Compound, Symmetry, Functional, Result
LaHfBi3, Pbcm, r2SCAN+rVV10, mean energy of the filled bismuth 6s states measured from the Fermi level -10.81 eV; number of electrons in occupied 6p states per Bi atom 3.4; mean energy of the filled bismuth 6p states measured from the Fermi level -2.42 eV
CuGeTe4, C2/m, r2SCAN+rVV10, mean energy of the filled tellurium 5s states measured from the Fermi level -11.45 eV; number of electrons in occupied 5p states per Te atom 4.1; mean energy of the filled tellurium 5p states measured from the Fermi level -3.23 eV